DFT results

rocksalt lanthanum antimonide, biaxially strained by -1% in the (001) plane; PBEsol; mass density 6.562 g/cc; average nearest-neighbor distance 3.194 Å; minimum distance from La to its nearest neighbors 3.194 Å; distance from lanthanum to the furthest atom in its first coordination sphere 3.233 Å; (001) out-of-plane strain 0.197 %
CoCu2O2Se2Sr2 (space group I4/mmm, #139); r²SCAN; mass density 6.07 g/cc; formation energy ΔEcp relative to the most competing phases 31 meV atom⁻¹; cohesive energy 4.50 eV per atom